Simulation summary

PBE+D3(BJ) run on ordered Al0.4In0.2Ga0.4Sb (space group C2, No. 5) (remark: doubtful: it includes the strain energy of another functional's geometry) finished: alloy formation enthalpy from the C2 parent compounds In3Ga2Sb5 and Al3Ga2Sb5 = 0.889 meV atom⁻¹